Task: estimate the rSCAN result for YPtAs (space group P$\bar{6}$m2, #187).
Answer: enthalpy of formation -1.36 eV/atom